potarite (HgPd)
functional: DFT-PBE
cell volume (2 atoms): 36.25 Å³
volume per atom: 18.13 Å³

Sr2Ag3Ge5 (P-4m2)
functional: DFT-r2SCAN
unit cell volume: 218.4 Å³
number of atoms in the cell: 10

molybdenum rhenium sulfide (MoReS₄) (P-6m2)
functional: PBE+D3(BJ)
conventional cell volume (6 atoms): 102.1 Å³

Rb2Sn(BO3)2 (R-3m)
functional: DFT-r2SCAN
conventional cell volume (hexagonal axes): 447.5 Å³
number of formula units Z: 3
volume per atom: 13.56 Å³

Nb₃Mo₂ intermetallic (I4/mmm)
functional: DFT-HSE06
unit-cell volume: 166.8 Å³
number of atoms in the cell: 10

W3Ti2SiC6 (P-62m)
functional: DFT-PBEsol
cell volume (12 atoms): 138.4 Å³

O₅Si₂Sn (P2₁/c)
functional: DFT-r2SCAN
conventional cell volume (32 atoms): 518.4 Å³

B3C6P2N (P1)
functional: DFT-PBEsol
unit cell volume: 88.90 Å³
number of atoms in the cell: 12
volume per atom: 7.409 Å³

YZrIn intermetallic (P6₃/mmc)
functional: DFT-r2SCAN
conventional cell volume: 151.3 Å³
number of formula units Z: 2

CsZnCl3 (C2/m)
functional: r2SCAN+rVV10
unit cell volume: 597.2 Å³
number of atoms in the cell: 20

samarium iridium boride (SmIr₃B₂) (P6/mmm)
functional: DFT-r2SCAN
volume of the conventional unit cell: 81.30 Å³
number of formula units Z: 1
volume per atom: 13.55 Å³

NbTc2Si (Fm-3m)
functional: DFT-r2SCAN
conventional cell volume (Z = 4): 231.2 Å³

BeCd₃S₃Se (P4/mmm)
functional: PET-MAD-S 1.6 (machine-learned potential)
conventional cell volume: 155.4 Å³
number of formula units Z: 1

gallium indium antimonide (GaIn₂Sb₃) (Cc)
functional: DFT-PBEsol
unit cell volume (Z = 4): 780.2 Å³
volume per atom: 32.51 Å³

TiNbPt₂ intermetallic (Cmmm)
functional: DFT-r2SCAN
volume of the unit cell: 126.2 Å³
number of atoms in the cell: 8
volume per atom: 15.78 Å³

HfGaGe (Cmcm)
functional: DFT-r2SCAN
unit cell volume (Z = 4): 211.4 Å³

osmium oxide (OsO₃) (Fd-3m)
functional: DFT-r2SCAN
unit cell volume (Z = 16): 1023 Å³

zirconium telluride (ZrTe₂) (P-3m1)
functional: PBE+D3(BJ)
unit cell volume (Z = 1): 84.35 Å³

cesium silver magnesium selenide (CsAgMgSe₂) (I-4m2)
functional: HSEsol
unit cell volume (Z = 2): 275.1 Å³

Ba2Pt6SiAs (R-3m)
functional: DFT-PBEsol
unit cell volume (hexagonal axes, 30 atoms): 624.8 Å³

hafnium titanium zirconium sulfide (HfTiZr₂S₈) (C2)
functional: rev-vdW-DF2
cell volume (24 atoms): 513.4 Å³

LuCoIn5 (P4/mmm)
functional: MACE-MPA-0 (machine-learned potential)
unit cell volume: 156.2 Å³
number of atoms in the cell: 7
volume per atom: 22.31 Å³

Li₂S₄SiZn (Pna2₁)
functional: DFT-r2SCAN
unit cell volume (Z = 4): 621.4 Å³

Hf2SnSe6 (Immm)
functional: DFT-PBE
cell volume (Z = 2): 442.3 Å³